Simulation summary

r²SCAN run on ScOsGe (space group P-62m) finished: unit cell volume (9 atoms) = 144.5 Å³, volume per atom = 16.06 Å³
r²SCAN run on Sr4InSi3 (space group Pmm2, No. 25) finished: conventional cell volume (Z = 1) = 239.5 Å³, volume per atom = 29.94 Å³
AM05 run on TiAgAl2 (space group P4mm, No. 99) finished: unit cell volume (Z = 1) = 63.99 Å³
r2SCAN+U run on Ag2Mn3O8 (space group C2/m) finished: volume of the unit cell = 296.1 Å³, number of formula units Z = 2
GGA-PBE run on FeCoNi (space group P3m1, No. 156) finished: volume of the conventional unit cell = 33.82 Å³, number of formula units Z = 1
DFT-LDA run on ordered NbTe0.5Se1.5 (space group P3m1, No. 156) finished: unit-cell volume (6 atoms) = 126.8 Å³
rSCAN run on Heusler YCu2In (space group Fm-3m) finished: volume of the conventional unit cell = 286.7 Å³, number of atoms in the cell = 16, volume per atom = 17.92 Å³
GGA-PBEsol run on LaYGeMoO8 (space group I-4, No. 82) finished: unit cell volume (24 atoms) = 301.7 Å³
Stillinger-Weber (force field) run on wurtzite gallium nitride (space group P6_3mc, No. 186) finished: volume of the unit cell (4 atoms) = 45.93 Å³, volume per atom = 11.48 Å³
r2SCAN+rVV10 run on Y3C4Br2 (space group C2/m) finished: volume of the conventional unit cell = 340.2 Å³, number of formula units Z = 2
MACE-MPA-0 (machine-learned potential) run on PtPbCSn (space group P3m1) finished: volume of the unit cell (Z = 2) = 172.1 Å³
SevenNet-0 (machine-learned potential) run on WAg5 (space group R32, No. 155) finished: unit-cell volume (hexagonal axes) = 321.7 Å³, number of formula units Z = 3
r2SCANh run on CuHg2GaS4 (space group Pmn2_1, No. 31) finished: conventional cell volume (Z = 2) = 351.0 Å³
GGA-PBEsol run on ScGaInAlO6 (space group Cm, No. 8) finished: unit cell volume = 236.3 Å³, number of atoms in the cell = 20, volume per atom = 11.82 Å³
DFT-LDA run on LiCuHgSiS4 (space group I-4, No. 82) finished: volume of the conventional unit cell (Z = 2) = 302.8 Å³
BLYP run on B2Al2AsSb3 (space group Fmm2, No. 42) finished: unit cell volume = 769.4 Å³, number of formula units Z = 4